Computed values

HSE predicts that PbTi$_4$O$_9$ in C2 has a computed smallest direct gap of 4.319 eV. r²SCAN gives Y$_3$Co$_3$Si$_7$ in Amm2 a resistivity rise at 300 K of 0.36 % per K, a resistivity at 77 K of 13 μΩ cm, a resistivity of 8nm wire along best of three axes at 300 K of 66 μΩ cm, a current weighted mean free path at 300 K of 2.7 nm, a Drude lifetime at 300 K of 5.5 fs and an electronic thermal conductivity by Wiedemann Franz at 300 K of 9.7 W/(m K). r²SCAN predicts that La$_4$RuIr in Cmmm has a states at Fermi level with spin-orbit coupling of 0.66 per eV per atom and a cohesive energy with spin-orbit coupling of 5.12 eV/atom. r²SCAN+rVV10, without spin-orbit coupling, averaged at 300 K, over all directions predicts that Ca$_3$MoO$_6$ in R$\bar{3}$ has a mean hole mass of 5.15 mₑ. r²SCAN shifted to the HSE06 gap gives Na4SrSi3O9 in R32 a refractive index at long wavelengths of 1.57, an electronic permittivity of 2.47, a refractive index at 589 nm of 1.58, a birefringence at long wavelengths of 0.001, a birefringence at 589 nm of 0.001 and a Abbe number of 64. r²SCAN predicts that VNi$_5$Al$_4$ in P4/mmm has a states at the Fermi level of 0.53 per eV per atom. HSE06 + SOC predicts that holes in RbAlF$_4$ (rubidium tetrafluoroaluminate) in P4/mbm has a highest power factor over relaxation time (300 K) of 22 ×10¹⁰ W/(m K² s), a highest power factor over relaxation time (600 K) of 29 ×10¹⁰ W/(m K² s) and a highest power factor over relaxation time (900 K) of 30 ×10¹⁰ W/(m K² s). r²SCAN predicts that Sc$_3$CoNi in Pmmn has a quadrupole coupling size (Ni) of 3.07 MHz and a highest NQR line (Ni) of 1.55 MHz. PBEsol+SOC predicts that CsKSe in F$\bar{4}$3m (at the lattice parameters of CsKS) has a computed band gap of 1.88 eV. r²SCAN predicts that Ca$_2$Au$_{15}$Sb$_2$ in R$\bar{3}$m has a resistivity times mean free path along worst axis of 28.0 ×10⁻¹⁶ Ω m². r²SCAN+rVV10 gives SmAuBi$_2$ in P4/nmm a states at the Fermi level of 0.32 per eV per atom. Experimentally, Tl4GeS4 (monoclinic) has a density of 6.74 g/cm³ (directly measured density). r²SCAN+rVV10 predicts that Tl$_4$GeS$_4$ in Cc has an energy above hull of 0.0 meV/atom, a cohesive energy of 3.36 eV/atom, a density of 6.88 g/cm³ and a formation energy with spin-orbit coupling of -0.435 eV/atom. r²SCAN with HSE06 band edges predicts that Sn vacancy in SrSnV2O8 in C2/c (remark: further charges may be stable) has a transition level above valence band (0/-1) of 1.91 eV, a transition level below conduction band (0/-1) of 2.94 eV, a transition level above valence band (-1/-2) of 2.88 eV, a transition level below conduction band (-1/-2) of 1.98 eV, a transition level above valence band (-2/-4) of 3.24 eV and a transition level below conduction band (-2/-4) of 1.62 eV. optPBE-vdW gives Cd$_2$Zn$_2$SSe$_3$ in R3m a lowest optical phonon at the zone centre (negative if imaginary) of 26.49 cm⁻¹. r²SCAN predicts that Nd$_8$CoGa$_3$ in P6$_3$mc has a states at the Fermi level of 0.25 per eV per atom. r²SCAN+D3(BJ) gives CCl3F3Ge in C2/m a volume of 21.7 Å³/atom.